Computed values

According to DFT (r2SCAN), AlB2-type LuB2 (P6/mmm, hexagonal) has a width of hyperbolic range of 0.00 eV and a mean interband ε2 from 800 to 2500 nm of 0.83. According to DFT (r2SCAN), ZnPtMn2 (F-43m, cubic) has a nearest neighbours (Mn–Mn) of 2.66 Å, a nearest neighbours (Mn–Pt) of 2.66 Å and a nearest neighbours (Mn–Zn) of 2.66 Å. At the DFT (r2SCAN) level, a (10-10)-oriented surface of AlCoFe (P3m1, trigonal) (terminated by CoAl over FeCo and, on the other side, terminated by FeAl over FeCo) shows a mean surface energy of 2.40 J/m² and a mean tensile surface stress averaged over directions of 2.4 N/m. At the r2SCAN+rVV10 level, PdAgCs2Br5 (P4/mmm, tetragonal) shows an energy above hull of 8 meV/atom, a cohesive energy of 3.02 eV/atom and a density of 4.85 g/cm³. According to r2SCAN+DMFT at 600 K with a fixed double counting, Pt6Fe7 (R-3m, rhombohedral) has a resistivity's change with a tenth of the assumed scattering rate of 5 %, a paramagnet's power factor at 600 K by DMFT of 0.0 μW/(cm K²) and a paramagnet's electronic thermal conductivity at 600 K by DMFT of 15.9 W/(m K). According to DD-RSH-CAM, a vacant Te site in AgCaSbTe3 (P21/m, monoclinic) (atomic position 2e: 0.74, 0.25, 0.99) (remark: further charges may be stable) has a transition level above valence band (+2/0) of 0.48 eV and a transition level below conduction band (+2/0) of 0.75 eV. At the DFT (r2SCAN) level, Ru3NbP2 (Pmc21, orthorhombic) shows an interband ε2 (0.5 eV) of 32, an interband ε2 (0.75 eV) of 27, an interband ε2 (1 eV) of 27, an interband ε2 (1.25 eV) of 32, an interband ε2 (1.5 eV) of 39 and an interband ε2 (2 eV) of 32. At the DFT (r2SCAN) level, AlBaSi5O2N7 (P1, triclinic) shows a strongest infrared line of 876 cm-1, a strongest infrared line's intensity of 1985 km/mol, a total infrared intensity of 17828 km/mol and a highest polar longitudinal frequency of 1186 cm-1.